In2SnGeSe4 (space group P2/m) | GGA-PBEsol | unit-cell volume: 194.1 Å³ | number of formula units Z: 1
triclinic Ag<sub>2</sub>Mo<sub>2</sub>O<sub>7</sub> (disilver dimolybdate) (space group P-1, no. 2) | r2SCAN meta-GGA | unit-cell volume: 298.1 Å³ | number of formula units Z: 2
rhombohedral Sr<sub>2</sub>LaNbO<sub>6</sub> (space group R3, no. 146) | r2SCAN meta-GGA | unit-cell volume (hexagonal axes, 30 atoms): 460.5 Å³ | volume per atom: 15.35 Å³
tetragonal Na<sub>2</sub>MnSnSe<sub>4</sub> (space group I-4, no. 82) | PET-OMat-S (machine-learned potential) (remark: doubtful: it relaxed to a cell whose proportions differ from the given one's by over 8%) | unit-cell volume: 481.7 Å³ | number of formula units Z: 2
triclinic C<sub>2</sub>INO (space group P-1, no. 2) | HSE06+D3 | unit-cell volume: 229.8 Å³ | number of formula units Z: 2
tetragonal Ca<sub>2</sub>Ag<sub>2</sub>In (space group P4/mbm, no. 127) | r2SCAN meta-GGA | unit-cell volume: 251.2 Å³ | number of formula units Z: 2
cubic Ba<sub>2</sub>RhVO<sub>6</sub> (space group Fm-3m, no. 225) | AM05 | unit-cell volume (40 atoms): 491.4 Å³
NbCu3 (space group I4/mmm) | GGA-PBEsol | unit-cell volume: 103.6 Å³ | number of atoms in the cell: 8 | volume per atom: 12.95 Å³
Cs2K3NaH4F2 (space group C2) | r²SCAN+D4 | unit-cell volume: 553.4 Å³ | number of formula units Z: 2 | volume per atom: 23.06 Å³
tetragonal CuAl<sub>2</sub>PS<sub>2</sub> (space group I-4m2, no. 119) | HSE06 hybrid DFT | unit-cell volume: 230.9 Å³ | number of atoms in the cell: 12
triclinic Cd<sub>6</sub>Ti<sub>6</sub>TeO<sub>20</sub> (space group P1, no. 1) | r2SCAN meta-GGA | unit-cell volume: 393.0 Å³ | number of formula units Z: 1 | volume per atom: 11.91 Å³
Cd4SnSeTe4 (space group R3m) | PET-OMAD-S (machine-learned potential) | unit-cell volume (hexagonal axes): 801.8 Å³ | number of formula units Z: 3
trigonal YIrCoO<sub>6</sub> (space group P312, no. 149) | HSE06 hybrid DFT (remark: not the ground state) | unit-cell volume (Z = 1): 104.7 Å³
trigonal GaAlNP (space group P3m1, no. 156) | r2SCAN meta-GGA | unit-cell volume: 121.6 Å³ | number of formula units Z: 2
Zn5S2Se2Te (space group R3m) | r2SCAN meta-GGA | unit-cell volume (hexagonal axes): 676.3 Å³ | number of atoms in the cell: 30 | volume per atom: 22.54 Å³
monoclinic HfZrSe<sub>4</sub> (space group P2<sub>1</sub>/m, no. 11) | GGA-PBEsol | unit-cell volume: 319.5 Å³ | number of atoms in the cell: 12
rhombohedral RuAl (ruthenium monoaluminide) (space group R-3m, no. 166) | BEEF-vdW | unit-cell volume (hexagonal axes): 81.71 Å³ | number of atoms in the cell: 6
trigonal In<sub>9</sub>Ga<sub>3</sub>Se<sub>6</sub>TeS<sub>5</sub> (space group P31m, no. 157) | PET-OMAD-S+D3(BJ) (machine-learned potential) | unit-cell volume (Z = 1): 617.1 Å³ | volume per atom: 25.71 Å³
Cs2CuAuBr6 (space group I4/mmm) | r²SCAN+rVV10 | unit-cell volume: 627.4 Å³ | number of atoms in the cell: 20 | volume per atom: 31.37 Å³
tetragonal BaCaAs (space group I4/mmm, no. 139) | GGA-PBEsol | unit-cell volume: 373.7 Å³ | number of atoms in the cell: 12
tetragonal AlZnSbO (space group P4/nmm, no. 129) | GGA-PBEsol | unit-cell volume (Z = 2): 129.5 Å³ | volume per atom: 16.19 Å³
monoclinic Cu<sub>2</sub>HgSnTeSe<sub>3</sub> (space group Cm, no. 8) | r2SCAN meta-GGA | unit-cell volume: 416.4 Å³ | number of atoms in the cell: 16
B1 scandium(III) nitride | DFT-LDA | unit-cell volume (8 atoms): 86.82 Å³
triclinic Y<sub>11</sub>AlF<sub>36</sub> (space group P1, no. 1) | r2SCAN meta-GGA | unit-cell volume: 585.6 Å³ | number of atoms in the cell: 48